Calculated properties

We ran HSE12 on Al3As2GaP2 (Cmm2) and found that its conventional cell volume is 345.2 Å³ and its number of atoms in the cell is 16.